First-principles data

formula, space group, system, functional, result
orthorhombic niobium titanium nitride Nb2TiN3, Immm, +3% biaxial strain in the (100) plane, PET-OMat-S (machine-learned potential), E_strained − E_unstrained 26.96 meV atom⁻¹; mean in-plane stress σ_∥ (positive = tensile) 12.75 GPa
hexagonal SiSn, P63mc, -2% biaxial strain in the (0001) plane, r²SCAN, E_strained − E_unstrained 10.74 meV atom⁻¹; mean in-plane stress σ_∥ (positive = tensile) -3.263 GPa
rhombohedral germanium(II) telluride, -, +4.5% shear strain between [1-100] and [11-20], MACE-MPA-0 (machine-learned potential), E_strained − E_unstrained 4.722 meV atom⁻¹; shear stress τ 1.174 GPa
Ti3Sn, Pm-3m, +1.6% biaxial strain in the (001) plane, PET-OMat-S (machine-learned potential), E_strained − E_unstrained 0.050 meV atom⁻¹; mean in-plane stress σ_∥ (positive = tensile) 0.148 GPa
Hf4SnS7Se3, P3m1, "+2.4% uniaxial strain along [11-20], other dimensions held", PET-OMat-S+D3(BJ) (machine-learned potential), E_strained − E_unstrained 5.197 meV atom⁻¹; uniaxial stress σ (positive in tension) 2.998 GPa
orthorhombic AgC4N3 (silver(I) tricyanomethanide), Ima2, -0.8% biaxial strain in the (010) plane, MACE-MPA-0+D3(BJ) (machine-learned potential), E_strained − E_unstrained 0.696 meV atom⁻¹; mean in-plane stress σ_∥ (positive = tensile) -0.915 GPa
monoclinic ZnCdSSe, Cm, "+1% biaxial strain in the (001) plane, other dimensions held", BLYP+D3(BJ), E_strained − E_unstrained 1.466 meV atom⁻¹; mean in-plane stress σ_∥ (positive = tensile) 1.193 GPa
rhombohedral barium thallium niobium oxide Ba2TlNbO6, R-3, -0.8% uniaxial strain along [0001], GGA-PBEsol, E_strained − E_unstrained 0.451 meV atom⁻¹; uniaxial stress σ (positive in tension) -1.237 GPa
rhombohedral lead cadmium tin telluride Pb2CdSnTe4, R3m, "-1.5% uniaxial strain along [0001], other dimensions held", r²SCAN, E_strained − E_unstrained 1.611 meV atom⁻¹; uniaxial stress σ (positive in tension) -0.988 GPa
CaCuO2, Cmmm, -3% biaxial strain in the (010) plane, MACE-MPA-0 (machine-learned potential), E_strained − E_unstrained 20.64 meV atom⁻¹; mean in-plane stress σ_∥ (positive = tensile) -9.577 GPa
graphite (C), P63/mmc, +4.5% shear strain between [11-20] and [0001], GFN1-xTB (tight binding), E_strained − E_unstrained 0.059 meV atom⁻¹; shear stress τ 0.056 GPa
monoclinic intermetallic Sr4ZnCdBi4, Cm, +1.2% biaxial strain in the (001) plane, r²SCAN, E_strained − E_unstrained 1.839 meV atom⁻¹; mean in-plane stress σ_∥ (positive = tensile) 0.700 GPa